- CsLiGe2 (space group Imm2): DFT-PBEsol unit cell volume 330.8 Å³, number of formula units Z 2
- Co4Pd (space group R-3m): MEAM (force field) unit cell volume (hexagonal axes, Z = 3) 179.2 Å³
- KIn3Se4 (space group I422): r²SCAN+rVV10 cell volume 439.7 Å³, number of atoms in the cell 16
- IrSn (space group Pm-3m): DFT-PBE conventional cell volume (Z = 1) 35.64 Å³
- Tl2Nb2O7 (space group Imma): DFT-HSE06 unit cell volume (Z = 4) 596.6 Å³, volume per atom 13.56 Å³
- TiVF6 (space group R-3): r²SCAN+U unit cell volume (hexagonal axes, Z = 3) 332.4 Å³
- L12 CoPt3: r²SCAN+D3 volume of the unit cell 57.16 Å³, number of formula units Z 1, volume per atom 14.29 Å³
- Tl2Ag2SeS (space group P4mm): DFT-r2SCAN unit-cell volume 149.2 Å³, number of formula units Z 1, volume per atom 24.87 Å³
- ScTiO (space group P4/nmm): DFT-HSE06 conventional cell volume (6 atoms) 79.00 Å³
- AgMo (space group Cmme): EAM (force field) unit cell volume 134.1 Å³, number of atoms in the cell 8
- RhSeBr (space group P3m1): rev-vdW-DF2 unit cell volume (Z = 1) 66.43 Å³
- HfGe3O8 (space group Pm): DFT-PBEsol cell volume (12 atoms) 166.6 Å³
- rock-salt cesium chloride: PET-OMAD-S (machine-learned potential) conventional cell volume 326.9 Å³, number of formula units Z 4
- BaRaPd2O6 (space group P3m1): DFT-r2SCAN unit cell volume 154.8 Å³, number of formula units Z 1
- cubic strontium stannate: PET-OMat-S (machine-learned potential) unit cell volume 69.55 Å³, number of atoms in the cell 5
- ZrTa2Si6 (space group C222): DFT-PBE unit cell volume 275.1 Å³, number of atoms in the cell 18, volume per atom 15.28 Å³
- La6Ti3O2 (space group I4/mmm): r²SCAN+rVV10 unit cell volume (22 atoms) 571.5 Å³
- niobium pentoxide (Nb2O5) (space group Cm): DFT-r2SCAN cell volume V (Z = 6) 538.8 Å³
- W3Cu2 (space group I4/mmm): DFT-PBEsol volume of the conventional unit cell (10 atoms) 141.2 Å³
- iridium (Ir): DFT-r2SCAN unit-cell volume (4 atoms) 57.16 Å³
- H4MnSb3NS6 (space group R3): DFT-r2SCAN cell volume V (hexagonal axes, 45 atoms) 895.4 Å³, volume per atom 19.90 Å³
- Cu5Co3Ni6 (space group Cm): EAM (force field) unit cell volume 318.1 Å³, number of atoms in the cell 28
- Ba3Ta2MoO9 (space group P-3m1): r²SCAN+U cell volume 208.0 Å³, number of formula units Z 1
- HfZr3O8 (space group P-42m): PET-OMat-S (machine-learned potential) unit cell volume 137.7 Å³, number of formula units Z 1